First-principles data

We ran r2SCAN+rVV10 on IrAs (Pnma) and found that its ρ is 14.00 g/cc, its decomposition energy ΔE_d (compound minus competing phases) is 232 meV per atom, its cohesive energy is 5.51 eV atom⁻¹ and its total density of states (TDOS) at E_F is 0.42 per eV per atom. We ran r2SCAN+rVV10 on hexagonal Ti2CdC (P63/mmc) and found that its ρ is 6.19 g/cc, its decomposition energy ΔE_d (compound minus competing phases) is 15 meV per atom, its cohesive energy is 5.36 eV atom⁻¹ and its total density of states (TDOS) at E_F is 0.45 per eV per atom. We ran r2SCAN+rVV10 on orthorhombic CsTaS3 (Pna21) and found that its ρ is 4.91 g/cc and its cohesive energy is 5.04 eV atom⁻¹. We ran DFT (r2SCAN) on rhombohedral K2UTcO6 (R-3m) and found that its ρ is 5.52 g/cc, its decomposition energy ΔE_d (compound minus competing phases) is 107 meV per atom and its cohesive energy is 5.46 eV atom⁻¹. We ran DFT (r2SCAN) on tetragonal BaLaFe8 (I4/mmm) and found that its ρ is 6.21 g/cc, its decomposition energy ΔE_d (compound minus competing phases) is 75 meV per atom, its cohesive energy is 4.25 eV atom⁻¹ and its total density of states (TDOS) at E_F is 0.82 per eV per atom. When orthorhombic Y2ScBC3 (Cmcm) is calculated with DFT (r2SCAN), the ρ is 4.50 g/cc, the decomposition energy ΔE_d (compound minus competing phases) is 43 meV per atom, the cohesive energy is 6.47 eV atom⁻¹ and the total density of states (TDOS) at E_F is 0.078 per eV per atom. When hexagonal NaCdIn (P-6m2) is calculated with DFT (r2SCAN), the ρ is 5.57 g/cc, the decomposition energy ΔE_d (compound minus competing phases) is 4 meV per atom, the cohesive energy is 1.70 eV atom⁻¹ and the total density of states (TDOS) at E_F is 0.30 per eV per atom. When cubic KNaS (P-43m) is calculated with DFT (r2SCAN), the ρ is 1.85 g/cc, the decomposition energy ΔE_d (compound minus competing phases) is 65 meV per atom and the cohesive energy is 2.86 eV atom⁻¹. When tetragonal Cs2CdO2 (I4/mmm) is calculated with DFT (r2SCAN), the ρ is 4.81 g/cc, the decomposition energy ΔE_d (compound minus competing phases) is 39 meV per atom and the cohesive energy is 2.82 eV atom⁻¹. We ran DFT (r2SCAN) on hexagonal BaMgTiO4 (P63) and found that its ρ is 3.93 g/cc, its decomposition energy ΔE_d (compound minus competing phases) is 95 meV per atom and its cohesive energy is 6.02 eV atom⁻¹. We ran DFT (r2SCAN) on tetragonal LaPd2Ge2 (I4/mmm) and found that its ρ is 8.46 g/cc, its decomposition energy ΔE_d (compound minus competing phases) is -27 meV per atom, its cohesive energy is 4.86 eV atom⁻¹ and its total density of states (TDOS) at E_F is 0.51 per eV per atom. When orthorhombic Na5TlO4 (Pnc2) is calculated with DFT (r2SCAN), the ρ is 4.34 g/cc, the decomposition energy ΔE_d (compound minus competing phases) is 26 meV per atom and the cohesive energy is 3.20 eV atom⁻¹. When LiNbN2 (Pnma) is calculated with DFT (r2SCAN), the ρ is 4.50 g/cc and the cohesive energy is 5.54 eV atom⁻¹. When orthorhombic EuGa (Cmcm) is calculated with DFT-PBE, the ρ is 6.78 g/cc, the decomposition energy ΔE_d (compound minus competing phases) is 11 meV per atom, the cohesive energy is 2.76 eV atom⁻¹ and the total density of states (TDOS) at E_F is 1.04 per eV per atom. We ran DFT (r2SCAN) on trigonal rubidium lutetium double phosphate (P-3m1) and found that its ρ is 4.63 g/cc, its decomposition energy ΔE_d (compound minus competing phases) is -39 meV per atom and its cohesive energy is 5.36 eV atom⁻¹. We ran r2SCAN+rVV10 on CsVF6 (Cmc21) and found that its ρ is 3.41 g/cc, its decomposition energy ΔE_d (compound minus competing phases) is 30 meV per atom and its cohesive energy is 4.49 eV atom⁻¹.